DFT results

At the DFT (r2SCAN) level, ScNi3B2 (space group Imma) shows a mean Bader basin volume (Sc) of 9.9 Å³, a mean Bader basin volume (Ni) of 11.5 Å³ and a mean Bader basin volume (B) of 8.3 Å³.
At the DFT (r2SCAN) level, tetragonal Cu1 S2 Y1 (space group P-42₁m) shows an electrons per atom (filled shells, Y 4d) of 1.8, an electrons per atom (filled shells, Cu 3d) of 9.8, a band centre from the valence band top (filled shells, Cu 3d) of -1.60 eV, an electrons per atom (filled shells, S 3p) of 4.8 and a band centre from the valence band top (filled shells, S 3p) of -3.35 eV.
At the r²SCAN+rVV10 level, monoclinic Se3 Sn2 Te1 Y6 (space group C2/m) shows an elastic constant (C44) of 68.9 GPa, an elastic constant (C55) of 33.7 GPa, an elastic constant (C66) of 32.9 GPa, an elastic constant (C15) of 17.1 GPa, an elastic constant (C25) of -10.0 GPa and an elastic constant (C35) of -7.9 GPa.
At the DFT (r2SCAN) level, cubic Fe1 Ir1 Sc1 Zr1 (space group F-43m) shows a unscreened plasma energy of free electrons of 3.85 eV, a lowest plasmon of 13.07 eV, a sunlight absorbed by an opaque piece of 45 %, a daylight through a 10 nm film of 22 % and a mean interband ε2 from 800 to 2500 nm of 33.
According to r²SCAN+U, monoclinic F4 K2 Mn1 O3 P1 (space group P2₁/c) has an elastic constant (C11) of 47.1 GPa, an elastic constant (C12) of 18.2 GPa, an elastic constant (C13) of 28.1 GPa, an elastic constant (C22) of 60.7 GPa, an elastic constant (C23) of 17.3 GPa and an elastic constant (C33) of 55.3 GPa.
At the r²SCAN+rVV10 shifted to the HSE06 gap level, triclinic C₂₀H₂₈N₂O₄ (space group P-1) shows an onset of direct absorption at 1 per μm of 3.70 eV, a calculated onset above band gap of 0.15 eV, an onset of direct absorption at 10 per μm of 3.70 eV, a direct absorption at 589 nm of 0.00 per μm and an efficiency of an ideal solar cell 0.5 μm thick by direct absorption of 0.5 %.
According to r²SCAN+rVV10, monoclinic Al1 B1 N1 P1 (space group C2/m) (P = 15 GPa) has a volume of 11.4 Å³/atom.
According to hybrid DFT (HSE06), tetragonal Br2 Cd1 Cl2 K2 (space group I4/mmm) has an elastic constant C33 of 33.14 GPa, an elastic constant C44 of 5.74 GPa, a Poisson's ratio (Hill average) of 0.315, a longitudinal speed of sound in a polycrystal of 3.139 km/s, a transverse speed of sound in a polycrystal of 1.630 km/s and an elastic Debye temperature of 170.3 K.
At the r²SCAN with spin–orbit coupling level, electron carriers in thortveitite-type Y₂Si₂O₇ shows a highest power factor over relaxation time (300 K) of 3.1 ×10¹⁰ W/(m K² s), a highest power factor over relaxation time (600 K) of 9.8 ×10¹⁰ W/(m K² s) and a highest power factor over relaxation time (900 K) of 18 ×10¹⁰ W/(m K² s).
According to DFT (r2SCAN), monoclinic Pd8 Ti1 V2 (space group C2/m) has a net magnetic moment of 0.00 μB/atom.
At the DFT (PBEsol) level, K2BaIrO5 (space group Immm) (at 4 GPa) shows a volume of 14.9 Å³/atom.
According to DFT (r2SCAN), tetragonal Fe1 Ge2 Mn1 Sc1 (space group I-4m2) has a magnetisation of 0.76 T and a spin polarisation at Fermi level of 28 %.